{"compound": "NaSr3MoO6", "space_group": "C2/c", "method": "r²SCAN+U shifted to the HSE06 gap", "theoretical absorption onset energy minus bandgap [eV]": 0.36, "direct absorption onset at α = 10 μm⁻¹ [eV]": 3.84, "direct absorption coefficient at 589 nm [per μm]": 4.2, "ideal solar conversion efficiency of a 0.5 micron thick PV cell without phonon-assisted absorption [%]": 11.7}
{"compound": "Sc₁₀In₃Sb₃", "space_group": "P6̄2m", "system": "121Sb Mössbauer resonance", "method": "r2SCAN", "δ(Sb) relative to InSb [mm/s]": 1.60, "Sb Mössbauer quadrupole coupling constant e²qQ [mm/s]": -4.28, "V_zz(Sb) [×10²¹ V/m²]": 9.77, "Sb-site field-gradient asymmetry parameter": 0.02}
{"compound": "ReSTe", "space_group": "F4̄3m", "method": "r2SCAN", "Hill shear modulus [GPa]": 48.63, "Young's modulus (Voigt–Reuss–Hill average) [GPa]": 121.4, "elastic stiffness constant C11 [GPa]": 134.8, "elastic stiffness constant C12 [GPa]": 53.05, "elastic stiffness constant C44 [GPa]": 54.61}
{"compound": "LaMgFe₂O₆", "space_group": "P1", "method": "r²SCAN+U shifted to the HSE06 gap", "long-wavelength refractive index": 3.59, "ε_inf": 12.9, "RI at 589 nm": 1.99, "long-wavelength birefringence": 0.846, "birefringence (λ = 589 nm)": 0.365, "direct absorption onset at α = 1 μm⁻¹ [eV]": 0.72}
{"compound": "K₅PtCuO₂", "space_group": "P4/mmm", "system": "at the lattice parameters of K₅PtAuO₂", "method": "PBEsol", "elastic stiffness constant C44 [GPa]": 7.90, "Poisson's ratio (Hill)": 0.276, "polycrystalline longitudinal elastic wave velocity v_l [km/s]": 3.566, "S-wave velocity of the polycrystalline material [km/s]": 1.983, "θ_D from elastic constants [K]": 216.5}
{"compound": "In₃NPSb", "space_group": "Cm", "method": "HSE06", "density of electronic states g(E) within roughly 0.4 eV on either side of the Fermi level [states/eV per atom]": 0.130}
{"compound": "IrIn3", "space_group": "Pnma", "method": "SG4", "density of electronic states g(E) within roughly 0.4 eV on either side of the Fermi level [states/eV per atom]": 0.389}
{"compound": "Pb₂MnTeO₆", "space_group": "Fm3̄m", "method": "r²SCAN+U", "maximum sphere-projected spin moment [Bohr magnetons]": 4.17}
{"compound": "CaSb₂O₄", "space_group": "P4₂/mbc", "method": "r2SCAN", "E(VB) − E(VB−1) [eV]": 0.00}
{"compound": "K3Ta3O6(BO3)2", "space_group": "P-62m", "method": "r2SCAN", "ratio of bulk modulus to shear modulus": 2.55, "longitudinal elastic wave velocity (v_l) [km/s]": 6.75, "transverse elastic wave velocity v_t [km/s]": 3.43, "average sound velocity [km/s]": 3.84, "θ_Debye [K]": 485, "κ_ph,min [W/m-K]": 1.4}
{"compound": "Mg₂OSe", "space_group": "Pmmn", "system": "Hᵢ", "method": "r²SCAN with HSE06 band edges", "(+1/-1) CTL above the VBM [eV]": 2.17, "(+1/-1) CTL below the CBM [eV]": 1.40}
{"compound": "Ag6ZnF12", "space_group": "R-3", "method": "HSE06", "maximum magnitude of the atomic-sphere moment μ(Ag) [Bohr magnetons]": 0.43, "maximum magnitude of the atomic-sphere moment μ(F) [Bohr magnetons]": 0.16}